Simulation summary

ScTc2 intermetallic (Fd-3m) / DFT-r2SCAN / r2SCAN logarithmically averaged phonon energy ħω_log 13.9 meV / defect-free London length λL with the r2SCAN functional 52 nm / ξ_clean (r²SCAN) 19 nm / relative width of the superconducting gap distribution on the Fermi surface (r2SCAN functional) 49 % / electron–phonon coupling constant times mean square phonon energy in r2SCAN 345 meV² / thermodynamic critical field μ₀H_c(T = 0 K) 237 mT
AgIn6Se7 (R-3) / DFT-r2SCAN / r2SCAN logarithmically averaged phonon energy ħω_log 10.1 meV / defect-free London length λL with the r2SCAN functional 59 nm / ξ_clean (r²SCAN) 140 nm / relative width of the superconducting gap distribution on the Fermi surface (r2SCAN functional) 21 % / electron–phonon coupling constant times mean square phonon energy in r2SCAN 98 meV²